Within PBE+D3(BJ), zinc selenide [P4/nmm] is found to have a unit cell volume of 86.11 Å³ and a number of atoms in the cell of 4.